{"formula": "V₂TeCl₂", "sg": "No. 194", "xc": "DFT-r2SCAN", "theoretical density [g/cm^3]": 4.28, "E_compound − E_competing phases [meV/atom]": 98, "cohesive energy E_c [eV atom⁻¹]": 4.03}
{"formula": "Hf₄Ta₃H", "sg": "No. 119", "xc": "DFT-r2SCAN", "theoretical density [g/cm^3]": 14.24, "cohesive energy E_c [eV atom⁻¹]": 6.46, "N(E_F) [per eV per atom]": 1.248}
{"formula": "YPo", "sg": "No. 225", "xc": "DFT-r2SCAN", "theoretical density [g/cm^3]": 7.78, "E_compound − E_competing phases [meV/atom]": 79, "cohesive energy E_c [eV atom⁻¹]": 4.27, "N(E_F) [per eV per atom]": 0.69}
{"formula": "Sr2OsO6", "sg": "Fm-3m", "xc": "DFT-PBE", "theoretical density [g/cm^3]": 6.06, "E_compound − E_competing phases [meV/atom]": 41, "cohesive energy E_c [eV atom⁻¹]": 5.21}
{"formula": "LiAgCr₂O₄", "sg": "No. 164", "xc": "r2SCAN+U", "theoretical density [g/cm^3]": 5.69, "E_compound − E_competing phases [meV/atom]": 4}
{"formula": "stibnite (Sb2S3)", "sg": "Pnma", "xc": "DFT-r2SCAN", "theoretical density [g/cm^3]": 4.34, "E_compound − E_competing phases [meV/atom]": -55, "cohesive energy E_c [eV atom⁻¹]": 3.09, "experiment": "density 4.6 g/cm³ (orthorhombic), cohesive energy 3.12 eV per atom (heats of formation)"}
{"formula": "ScNiC2", "sg": "P4/nmm", "xc": "DFT-r2SCAN", "theoretical density [g/cm^3]": 5.22, "E_compound − E_competing phases [meV/atom]": 19, "cohesive energy E_c [eV atom⁻¹]": 6.35, "N(E_F) [per eV per atom]": 0.42}
{"formula": "NaRhS₂", "sg": "No. 164", "xc": "r2SCAN+rVV10", "theoretical density [g/cm^3]": 4.51, "E_compound − E_competing phases [meV/atom]": -64, "cohesive energy E_c [eV atom⁻¹]": 4.21}
{"formula": "ScWTcOs", "sg": "No. 129", "xc": "DFT-r2SCAN", "theoretical density [g/cm^3]": 13.79, "E_compound − E_competing phases [meV/atom]": 20, "cohesive energy E_c [eV atom⁻¹]": 6.90, "N(E_F) [per eV per atom]": 0.18}
{"formula": "ScTaO4", "sg": "Pnc2", "xc": "DFT-r2SCAN", "theoretical density [g/cm^3]": 6.89, "E_compound − E_competing phases [meV/atom]": 17, "cohesive energy E_c [eV atom⁻¹]": 7.36}
{"formula": "ErGaO3", "sg": "P63cm", "xc": "DFT-r2SCAN", "theoretical density [g/cm^3]": 7.90, "E_compound − E_competing phases [meV/atom]": 22}
{"formula": "SrLiP", "sg": "No. 194", "xc": "DFT-PBEsol", "theoretical density [g/cm^3]": 3.222, "mean nearest-neighbour (NN) spacing [angstrom]": 2.737, "lattice parameter a [angstrom]": 4.345, "unit-cell edge length c [angstrom]": 7.915, "mean bond length between the Li site and its 3 nearest neighbours [angstrom]": 2.509}
{"formula": "α-GaPO₄", "xc": "DFT-PBE", "theoretical density [g/cm^3]": 3.35, "E_compound − E_competing phases [meV/atom]": 12, "cohesive energy E_c [eV atom⁻¹]": 5.19, "experiment": "density 3.567 g/cm³ (trigonal)"}
{"formula": "SeO2", "sg": "Pbca", "xc": "r2SCAN+rVV10", "theoretical density [g/cm^3]": 4.38, "cohesive energy E_c [eV atom⁻¹]": 3.50, "experiment": "SeO2 (selenolite, tetragonal, P42/mbc): density 4.161 g/cm³ (299 K, X-ray diffraction)"}
{"formula": "Li₅AlO₄", "sg": "No. 121", "xc": "DFT-r2SCAN", "theoretical density [g/cm^3]": 2.39, "cohesive energy E_c [eV atom⁻¹]": 4.56, "experiment": "Li5AlO4 (phase not stated): density 2.22 g/cm³"}
{"formula": "NaLiMg2F6", "sg": "Pmc21", "xc": "DFT-r2SCAN", "theoretical density [g/cm^3]": 2.96, "cohesive energy E_c [eV atom⁻¹]": 4.65}
{"formula": "Ag3Rh4O8", "sg": "R-3m", "xc": "DFT-r2SCAN", "theoretical density [g/cm^3]": 7.06, "E_compound − E_competing phases [meV/atom]": 53, "cohesive energy E_c [eV atom⁻¹]": 4.25, "N(E_F) [per eV per atom]": 0.05}
{"formula": "Sr₂MgIrO₆", "sg": "No. 87", "xc": "DFT-r2SCAN", "theoretical density [g/cm^3]": 6.62, "cohesive energy E_c [eV atom⁻¹]": 5.27}
{"formula": "K₄H₃F", "sg": "No. 221", "xc": "DFT-PBEsol", "theoretical density [g/cm^3]": 1.806, "mean nearest-neighbour (NN) spacing [angstrom]": 2.737, "lattice parameter a [angstrom]": 5.474, "average distance d_avg from F to the 6 nearest atoms [angstrom]": 2.737, "average distance d_avg from H to the 6 nearest atoms [angstrom]": 2.737}
{"formula": "Hg₄Sb₄O₅Br₆", "sg": "No. 14", "xc": "DFT-r2SCAN", "theoretical density [g/cm^3]": 5.60, "E_compound − E_competing phases [meV/atom]": 27, "cohesive energy E_c [eV atom⁻¹]": 2.73}
{"formula": "PbTiTeO₆", "sg": "No. 149", "xc": "DFT-r2SCAN", "theoretical density [g/cm^3]": 6.27, "E_compound − E_competing phases [meV/atom]": -23, "cohesive energy E_c [eV atom⁻¹]": 4.91}
{"formula": "Th4Mn6Ge4C3", "sg": "C2/m", "xc": "DFT-r2SCAN", "theoretical density [g/cm^3]": 8.56, "E_compound − E_competing phases [meV/atom]": 50, "cohesive energy E_c [eV atom⁻¹]": 5.29, "N(E_F) [per eV per atom]": 0.22}
{"formula": "LiSr₂MnN₄", "sg": "No. 4", "xc": "DFT-r2SCAN", "theoretical density [g/cm^3]": 4.30, "E_compound − E_competing phases [meV/atom]": 61, "cohesive energy E_c [eV atom⁻¹]": 4.19}
{"formula": "Sr₃PbTe₄", "sg": "No. 221", "xc": "r2SCAN+rVV10", "theoretical density [g/cm^3]": 5.60, "E_compound − E_competing phases [meV/atom]": 6, "cohesive energy E_c [eV atom⁻¹]": 4.02}